Simulation summary

Formula & Space group & System & Theory & Remark & Result \\
\hline
tetragonal yttrium oxyfluoride & P4/nmm & electron transport & HSE06 + spin-orbit coupling & - & highest power factor over relaxation time (with a coefficient of at least 100 microvolt per K, 300 K) 3.5 ×10¹⁰ W/(m K² s) \\
Bi2Ba5OTe & P4/mmm & p-type transport & r2SCAN + spin-orbit coupling & The undoped crystal's own electrons and holes change the coefficient by 10 μV/K or more up to 10¹⁸ per cm³ at 600 K and up to 10¹⁹ at 900 K, and the second set's often at heavier doping and lower temperature too. Those values hang on the gap, and on giving electrons and holes the same relaxation time. r2SCAN usually makes a gap too narrow & highest power factor over relaxation time (300 K) 3.4 ×10¹⁰ W/(m K² s); highest power factor over relaxation time (600 K) 6.4 ×10¹⁰ W/(m K² s); highest power factor over relaxation time (900 K) 8.8 ×10¹⁰ W/(m K² s) \\
La3ONSe2 & C2/m & electron transport & HSE06 + spin-orbit coupling & - & highest power factor over relaxation time (with a coefficient of at least 100 microvolt per K, 300 K) 5.3 ×10¹⁰ W/(m K² s) \\
ZnPd5Se & P4/mmm & p-type transport & r2SCAN + spin-orbit coupling & The undoped crystal's own electrons and holes change the coefficient by 10 μV/K or more up to 10²¹ per cm³ at 300 K, up to 10²¹ at 600 K and up to 10²¹ at 900 K, and the second set's often at heavier doping and lower temperature too. Those values hang on the overlap, and on giving electrons and holes the same relaxation time. r2SCAN can close a real gap. HSE06 gives these bands no gap & highest power factor over relaxation time (300 K) 3.5 ×10¹⁰ W/(m K² s); highest power factor over relaxation time (600 K) 13 ×10¹⁰ W/(m K² s); highest power factor over relaxation time (900 K) 24 ×10¹⁰ W/(m K² s) \\
hexagonal mercuric oxide & - & p-type transport & r2SCAN + spin-orbit coupling & - & highest power factor over relaxation time (300 K) 21 ×10¹⁰ W/(m K² s); highest power factor over relaxation time (600 K) 42 ×10¹⁰ W/(m K² s); highest power factor over relaxation time (900 K) 48 ×10¹⁰ W/(m K² s) \\
InKBr3 & P-3 & electron transport & r2SCAN + spin-orbit coupling & - & highest power factor over relaxation time (300 K) 3.9 ×10¹⁰ W/(m K² s); highest power factor over relaxation time (600 K) 8.0 ×10¹⁰ W/(m K² s); highest power factor over relaxation time (900 K) 9.3 ×10¹⁰ W/(m K² s) \\
Ca4O3F2 & C2/m & electron transport & HSE06 + spin-orbit coupling & - & highest power factor over relaxation time (300 K) 4.0 ×10¹⁰ W/(m K² s); highest power factor over relaxation time (600 K) 12 ×10¹⁰ W/(m K² s); highest power factor over relaxation time (900 K) 22 ×10¹⁰ W/(m K² s) \\
ordered Hf0.5Zr0.5O2 & P-1 & p-type transport & r2SCAN + spin-orbit coupling & - & highest power factor over relaxation time (300 K) 14 ×10¹⁰ W/(m K² s); highest power factor over relaxation time (600 K) 28 ×10¹⁰ W/(m K² s); highest power factor over relaxation time (900 K) 40 ×10¹⁰ W/(m K² s) \\
orthorhombic silicon diselenide & - & electron transport & r2SCAN + spin-orbit coupling & - & highest power factor over relaxation time (300 K) 3.9 ×10¹⁰ W/(m K² s); highest power factor over relaxation time (600 K) 11 ×10¹⁰ W/(m K² s); highest power factor over relaxation time (900 K) 23 ×10¹⁰ W/(m K² s) \\
HgCu2O4 & I41/a & electron transport & HSE06 + spin-orbit coupling & - & highest power factor over relaxation time (300 K) 8.0 ×10¹⁰ W/(m K² s); highest power factor over relaxation time (600 K) 18 ×10¹⁰ W/(m K² s); highest power factor over relaxation time (900 K) 27 ×10¹⁰ W/(m K² s) \\
strontium pyroniobate & Cmcm & electron transport & HSE06 + spin-orbit coupling & - & highest power factor over relaxation time (300 K) 4.1 ×10¹⁰ W/(m K² s); highest power factor over relaxation time (600 K) 9.4 ×10¹⁰ W/(m K² s); highest power factor over relaxation time (900 K) 20 ×10¹⁰ W/(m K² s) \\
NbSe2Br2 & P-1 & electron transport & HSE06 + spin-orbit coupling & - & highest power factor over relaxation time (300 K) 12 ×10¹⁰ W/(m K² s); highest power factor over relaxation time (600 K) 24 ×10¹⁰ W/(m K² s); highest power factor over relaxation time (900 K) 29 ×10¹⁰ W/(m K² s) \\
FePSe & P21/c & p-type transport & r2SCAN + spin-orbit coupling & The undoped crystal's own electrons and holes change the coefficient by 10 μV/K or more up to 10¹⁸ per cm³ at 300 K, up to 10²⁰ at 600 K and up to 10²⁰ at 900 K, and the second set's often at heavier doping and lower temperature too. Those values, of which some even have their sign reversed, hang on the gap, and on giving electrons and holes the same relaxation time. r2SCAN usually makes a gap too narrow. HSE06 gives these bands a gap of 0.94 eV & highest power factor over relaxation time (with a coefficient of at least 100 microvolt per K, 300 K) 5.1 ×10¹⁰ W/(m K² s) \\
SrAs2O6 & P63/mcm & holes & HSE06 + spin-orbit coupling & - & highest power factor over relaxation time (300 K) 23 ×10¹⁰ W/(m K² s); highest power factor over relaxation time (600 K) 32 ×10¹⁰ W/(m K² s); highest power factor over relaxation time (900 K) 32 ×10¹⁰ W/(m K² s) \\
ZrSr4N4 & P-1 & p-type transport & HSE06 + spin-orbit coupling & - & highest power factor over relaxation time (300 K) 8.2 ×10¹⁰ W/(m K² s); highest power factor over relaxation time (600 K) 13 ×10¹⁰ W/(m K² s) \\
TeSe2 & R-3m & electron transport & r2SCAN + spin-orbit coupling & The undoped crystal's own electrons and holes change the coefficient by 10 μV/K or more up to 10¹⁸ per cm³ at 300 K, up to 10¹⁹ at 600 K and up to 10¹⁹ at 900 K, and the second set's often at heavier doping and lower temperature too. Those values hang on the gap, and on giving electrons and holes the same relaxation time. r2SCAN usually makes a gap too narrow. HSE06 gives these bands a gap of 0.25 eV & highest power factor over relaxation time (with a coefficient of at least 100 microvolt per K, 300 K) 1.1 ×10¹⁰ W/(m K² s); highest power factor over relaxation time (with a coefficient of at least 100 microvolt per K, 600 K) 22 ×10¹⁰ W/(m K² s) \\